## TlAlO2 [R32]
r²SCAN results
unit cell volume (hexagonal axes): 356.9 Å³
number of atoms in the cell: 24

## RuRhCo2 [P2/m]
PBEsol results
volume of the conventional unit cell: 49.77 Å³
number of atoms in the cell: 4

## Ag2Sn [Cmcm]
PBEsol results
remark: doubtful: it relaxed to a cell whose proportions differ from the given one's by over 8%
unit-cell volume: 229.3 Å³
number of atoms in the cell: 12
volume per atom: 19.11 Å³

## Ra3Ga [P63/m]
r²SCAN results
unit cell volume (Z = 2): 401.8 Å³

## CsRbMgI4 [Cmcm]
PBEsol results
conventional cell volume (28 atoms): 1222 Å³

## phenakite-type LiZnAsO4
r²SCAN results
volume of the unit cell (hexagonal axes): 1603 Å³
number of formula units Z: 18

## Cu3PAs [P-6m2]
PBE results
unit-cell volume (Z = 1): 89.31 Å³
volume per atom: 17.86 Å³

## Sn2SSeTe2 [P3m1]
PBE+D3(BJ) results
volume of the conventional unit cell (12 atoms): 323.8 Å³
volume per atom: 26.98 Å³